First-principles data

| Compound | Symmetry | Theory | Result |
|---|---|---|---|
| BaSr | Cmmm | r2SCAN | energy above hull 2 meV/atom; cohesive energy 1.93 eV/atom; states at Fermi level 0.67 per eV per atom; density 3.03 g/cm³ |
| monoclinic CuSrRaO3 | #12 | r2SCAN | energy above hull 16 meV/atom; cohesive energy 4.77 eV/atom; density 7.19 g/cm³; formation energy with spin-orbit coupling -2.157 eV/atom |
| monoclinic MnMgCsCl6 | #5 | r2SCAN+U+rVV10 | energy above hull 52 meV/atom; density 2.61 g/cm³ |
| monoclinic ZrSr2Li2S5 | #12 | r2SCAN | energy above hull 25 meV/atom; cohesive energy 4.72 eV/atom; density 3.38 g/cm³ |
| orthorhombic HfBaTe3 | #62 | r2SCAN+rVV10 | energy above hull 0.0 meV/atom; cohesive energy 4.72 eV/atom; density 6.98 g/cm³; formation energy with spin-orbit coupling -1.429 eV/atom |
| tetragonal YbClF | #129 | r2SCAN | energy above hull 0.0 meV/atom; cohesive energy 4.78 eV/atom; density 7.34 g/cm³; formation energy with spin-orbit coupling -3.337 eV/atom |
| cubic WCs2I6 | #225 | r2SCAN+U+rVV10 | energy above hull 6 meV/atom; density 5.33 g/cm³ |
| Be3AlH9 | Cc | r2SCAN | energy above hull 30 meV/atom; cohesive energy 2.82 eV/atom; density 0.95 g/cm³ |
| orthorhombic GaSF | #58 | r2SCAN+rVV10 | energy above hull 106 meV/atom; cohesive energy 3.99 eV/atom; density 3.88 g/cm³ |
| K3H2I3 | C2/m | r2SCAN+rVV10 | energy above hull 38 meV/atom; cohesive energy 2.71 eV/atom; density 2.83 g/cm³; formation energy with spin-orbit coupling -1.223 eV/atom |
| monoclinic C2H6S2 | #14 | r2SCAN+rVV10 | energy above hull 49 meV/atom; cohesive energy 3.70 eV/atom; density 1.41 g/cm³ |
| triclinic RbNTeO3F4 | #2 | r2SCAN | energy above hull 0.0 meV/atom; cohesive energy 3.65 eV/atom; density 3.72 g/cm³; formation energy with spin-orbit coupling -1.663 eV/atom |